Computed values

Q: What does r²SCAN give for hexagonal Zr₃SiC₂N₂ in P6₃mc?
A: The unit cell volume (16 atoms) is 193.4 Å³ and the volume per atom is 12.09 Å³.

Q: What does PBE+D3(BJ) give for hexagonal AlB₅P₆ in P6̄m2?
A: The unit cell volume (12 atoms) is 202.9 Å³.

Task: estimate the r2SCAN+SOC result for orthorhombic La₂BiTe in Cmme.
Answer: unit cell volume 1137 Å³ and number of formula units Z 8

Q: What does SevenNet-0 (machine-learned potential) give for tetragonal TiTaN in P4/nmm?
A: The volume of the conventional unit cell is 77.94 Å³ and the number of atoms in the cell is 6.

Q: What does LDA give for tetragonal Mg₂PbSiAs₄ in I4̄?
A: The unit cell volume (16 atoms) is 404.9 Å³.

Task: estimate the LDA result for cubic Zr₃TiNi₄Ge₄ in P4̄3m.
Answer: unit-cell volume (12 atoms) 186.0 Å³

Task: estimate the CHGNet 0.3.0 (machine-learned potential) result for CdCuCo4O8 in F-43m.
Answer: unit-cell volume (56 atoms) 573.9 Å³

Q: What does r²SCAN give for orthorhombic BaWS₄ in Pnna?
A: The cell volume is 708.5 Å³, the number of atoms in the cell is 24 and the volume per atom is 29.52 Å³.

Q: What does HSE give for rhombohedral Pb₃HgSe₂Te₂ in R3m?
A: The unit cell volume (hexagonal axes, Z = 3) is 742.7 Å³.

Task: estimate the r2SCAN+rVV10 result for orthorhombic La₃Pt₄Zn₄ in Immm.
Answer: volume of the conventional unit cell 442.2 Å³ and number of formula units Z 2

Task: estimate the HSE result for AlInGa2S4Se2 in P1.
Answer: cell volume 243.9 Å³ and number of atoms in the cell 10

Task: estimate the GGA-PBEsol result for tetragonal Mg₂Cd₂Hg₄Te₇Se in I4mm.
Answer: conventional cell volume 846.5 Å³ and number of atoms in the cell 32

Task: estimate the r2SCAN+D4 result for monoclinic C₃H₈S₂ in P2₁/c.
Answer: cell volume V (52 atoms) 534.0 Å³

Q: What does GGA-PBEsol give for hexagonal KAuI₂ in P6₃/mmc?
A: The unit cell volume is 434.3 Å³ and the number of atoms in the cell is 8.

Q: What does r²SCAN give for monoclinic Bi₂OCl₂F₂ in C2/m?
A: The conventional cell volume is 560.3 Å³ and the number of atoms in the cell is 28.

Task: estimate the GGA-PBEsol result for BeHg4Se3S2 in Imm2.
Answer: cell volume V (20 atoms) 496.3 Å³

Q: What does GGA-PBEsol give for monoclinic HfZrN₂Se in C2/m?
A: The volume of the unit cell (Z = 4) is 296.8 Å³ and the volume per atom is 14.84 Å³.

Q: What does HSE give for orthorhombic CuTa₂O₆ in Imm2?
A: The unit cell volume (Z = 2) is 217.4 Å³.

Task: estimate the vdW-DF-C09 result for monoclinic ScCu₂GaO₄ in P2/m.
Answer: unit cell volume 95.13 Å³, number of formula units Z 1 and volume per atom 11.89 Å³

Q: What does GGA-PBE give for tetragonal LaPdInO₄ in I4mm?
A: The unit cell volume (Z = 2) is 193.6 Å³.

Q: What does r²SCAN give for cubic HfCoCuIn in F4̄3m?
A: The conventional cell volume (16 atoms) is 252.2 Å³ and the volume per atom is 15.76 Å³.

Task: estimate the PET-OMAD-S (machine-learned potential) result for trigonal HgCdS₂ in P3m1.
Answer: unit cell volume 100.1 Å³ and number of formula units Z 1

Task: estimate the r²SCAN result for YRhSn2 in Cmcm.
Answer: unit cell volume 374.6 Å³ and number of formula units Z 4

Task: estimate the HSE result for monoclinic BaBiO₃ in C2/m.
Answer: volume of the conventional unit cell 328.7 Å³ and number of atoms in the cell 20